Sn6GaBi [P4/mmm, No. 123] | r2SCAN meta-GGA | unit cell volume 215.0 Å³ | number of formula units Z 1